Simulation summary

1. Ag2HgGeSe3Te [Cm]: MACE-MPA-0 (machine-learned potential) unit-cell volume 464.5 Å³, number of formula units Z 2
2. indium aluminum telluride InAlTe3 [P6_3/mmc]: PET-OMAD-S (machine-learned potential) cell volume (10 atoms) 308.2 Å³
3. Pd3Ni7 intermetallic [C2/m]: PET-OMat-S (machine-learned potential) cell volume 244.8 Å³, number of formula units Z 2
4. AgLi intermetallic [R-3m]: PET-OMat-S (machine-learned potential) volume of the conventional unit cell (hexagonal axes, Z = 3) 96.59 Å³, volume per atom 16.10 Å³
5. nickel manganese iodide NiMnI2 [R3m]: r²SCAN unit cell volume (hexagonal axes, 12 atoms) 352.2 Å³, volume per atom 29.35 Å³
6. aluminum titanium nitride AlTiN [R-3m]: r²SCAN cell volume V (hexagonal axes) 410.4 Å³, number of formula units Z 12
7. NbIr3 [Pm-3m]: RPBE unit cell volume (Z = 1) 60.88 Å³
8. CuFeS2 [I-42d]: LAK cell volume (16 atoms) 306.6 Å³
9. CaZrP [P4/nmm]: r2SCAN+rVV10 cell volume V (6 atoms) 131.7 Å³
10. MnNi5Al [P4/mmm]: HSE06 (remark: not the ground state; doubtful: it relaxed to a cell whose proportions differ from the given one's by over 8%) unit cell volume 87.82 Å³, number of formula units Z 1
11. BaPdIn4 intermetallic [Cmcm]: r²SCAN volume of the unit cell 625.2 Å³, number of atoms in the cell 24
12. ruthenium trioxide [P6_322]: PBEsol cell volume 83.24 Å³, number of atoms in the cell 8
13. Mg2Si [Fm-3m]: LDA volume of the conventional unit cell (12 atoms) 245.3 Å³
14. 4H-CdI2 [P63mc]: SevenNet-l3i5+D3(BJ) (machine-learned potential) unit cell volume (6 atoms) 213.3 Å³
15. barium strontium copper germanide BaSrCuGe [R3m]: PBEsol conventional cell volume (hexagonal axes) 404.9 Å³, number of atoms in the cell 12, volume per atom 33.74 Å³
16. ZrAu intermetallic [P4/nmm]: PBEsol unit cell volume 77.33 Å³, number of atoms in the cell 4